gadolinium tungsten oxide Gd2W2O9 (space group P-1, no. 2) by hybrid DFT (HSE06) -> theoretical band gap 4.48 eV